Computed values

At the HSE06 hybrid DFT level, CsNa2Sn2Cl7 (#44) shows a calculated least direct gap of 2.26 eV, a calculated band gap with spin-orbit coupling of 2.07 eV and a calculated least direct gap with spin-orbit coupling of 2.07 eV. At the r2SCAN meta-GGA level, K2CuTaSe4 (#70) shows a calculated least direct gap of 2.30 eV.